First-principles data

According to r2SCAN+rVV10, UO2F2 (R-3m) has a cell volume V (hexagonal axes) of 229.9 Å³, a number of formula units Z of 3 and a volume per atom of 15.33 Å³.
According to r2SCAN, antiperovskite InLa3O (#221) has a cell volume V (Z = 1) of 131.6 Å³ and a volume per atom of 26.32 Å³.